Simulation summary

With HSE06, we obtain for a neutral aluminum-on-hafnium antisite defect in Hf₂RuAl₃ (R-3m, rhombohedral) (24-atom cell, from the pure elements) (remark: doubtful: it includes the strain energy of another functional's geometry) a formation energy of 0.83 eV. Calculations on K₂NbRuO₆ (Fm-3m, cubic) with r2SCAN yield a volume of 12.2 Å³/atom. Calculations on Cs₄Ge₄O₆SeS₃ (R3m, rhombohedral) with HSE06 yield a volume of 31.4 Å³/atom. Calculations on interstitial hydrogen in LaYZn₂As₂O₂ (P4mm, tetragonal) with HSE06 yield a transition level above valence band (+1/-1) of 0.74 eV and a transition level below conduction band (+1/-1) of 0.83 eV. Calculations on a (100)-oriented SrMg₄Ag₂ surface (P4₂/mnm, tetragonal) (terminated by half a layer of Sr over Mg) with r2SCAN yield a surface energy of 0.81 J/m2. With r2SCAN, we obtain for Pt₃Te₂ (C2/c, monoclinic) a width of hyperbolic range of 0.00 eV and a mean interband ε2 from 800 to 2500 nm of 45. Calculations on InZr₄N₃ (P6₃/mmc, hexagonal) with r2SCAN with the coupling to phonons yield a Sommerfeld coefficient γ in r2SCAN, with any correction for spin-orbit coupling of 6.82 mJ/(mol K²). Calculations on a (010)-oriented wolframite-type MnWO₄ surface with HSE06, as a correction to r2SCAN+rVV10 yield a surface ionisation energy by HSE06 of 6.26 eV and a surface electron affinity by HSE06 at the most stable face of 3.20 eV.